Ti4CuGa (I422) by PBEsol → volume of the conventional unit cell 186.7 Å³, number of atoms in the cell 12
Ge (Ia-3) by PBEsol → unit cell volume 335.7 Å³, number of atoms in the cell 16
Rh5CuGa6 (Immm) by r2SCAN → cell volume V (24 atoms) 324.5 Å³, volume per atom 13.52 Å³
CSi₇ (I4̄2m, #121) by GFN1-xTB (tight binding) → cell volume 299.6 Å³, number of atoms in the cell 16
LiBa2NpS6 (C2/m) by r2SCAN+rVV10 → volume of the conventional unit cell (20 atoms) 486.6 Å³
CsFe₂Cl₇ (I4/mmm, #139) by r2SCAN+U+rVV10 → volume of the unit cell 478.0 Å³, number of formula units Z 2
AgInTe₂ (P3m1, #156) by PBEsol → cell volume 132.9 Å³, number of atoms in the cell 4, volume per atom 33.21 Å³
CaAu₄Ag₂ (I4/mmm, #139) by r2SCAN → unit cell volume 273.9 Å³, number of atoms in the cell 14